DFT-r2SCAN run on TiNbCN in P4/mmm, tetragonal, at the lattice parameters of ZrNbCN finished: lowest optical phonon at the zone centre (negative if imaginary) = 160.2 cm⁻¹
DFT-HSE06 run on Mn2B in I4/mcm finished: lowest optical phonon at the zone centre (negative if imaginary) = -86.44 cm⁻¹
vdW-DF-cx run on sulphuryl chloride in Fdd2, orthorhombic, at a pressure of 4 GPa finished: lowest optical phonon at the zone centre (negative if imaginary) = -71.18 cm⁻¹
DFT-PBEsol run on Cu6SnGe in P4/mmm, tetragonal finished: lowest optical phonon at the zone centre (negative if imaginary) = 85.53 cm⁻¹
DFT-PBEsol run on YBiO4 in C2/c, monoclinic finished: lowest optical phonon at the zone centre (negative if imaginary) = 99.28 cm⁻¹
DFT-r2SCAN run on CuNbO3 in C2/m, monoclinic, +1.5% isotropic strain within the (100) plane finished: lowest optical phonon at the zone centre (negative if imaginary) = 38.36 cm⁻¹
DFT-PBEsol run on magnesium tantalate in P42/mnm, tetragonal, uniaxial strain ε = +0.8% along [110] finished: lowest optical phonon at the zone centre (negative if imaginary) = 20.33 cm⁻¹
DFT-HSE06 run on TiPtNiZn in I-4m2, -0.75% uniaxial strain along [100] finished: lowest optical phonon at the zone centre (negative if imaginary) = 139.3 cm⁻¹